Calculated properties

At the PET-OMAD-S (machine-learned potential) level, tetragonal Mg2SnSiAs4 (I-4) shows a unit cell volume of 406.8 Å³, a number of atoms in the cell of 16 and a volume per atom of 25.42 Å³.